First-principles data

According to r2SCAN with the gap of HSE06, with independent particles, the copper manganese oxide Cu2Mn3O8 (C2/m, No. 12) has a film's extinction coefficient k at 365 nm of 0.40 and a film's refractive index n at 365 nm of 2.94.